crystal  symmetry  method  mean density of states in a window of roughly ±0.2 eV centred on E<sub>F</sub> [states/eV per atom]
NbMnIrAl  F-43m  PBEsol+SOC  0.116